With r2SCAN, we obtain for tetragonal Ta₅Ir₄Au (space group P4/mmm, no. 123) a D(EF) with spin-orbit interaction of 0.74 per eV per atom.